Calculated properties

With DFT-HSE06, we obtain for MgNiO₂ (I4₁/amd) a MFP below which phonons contribute 50% of κ_lat at 300 K (HSE06, BTE) of 395.0 nm and a 4-phonon scattering normalised by total scattering for heat-transporting modes at 300 K (phonon Boltzmann equation, HSE06 hybrid DFT) of 6.1 %.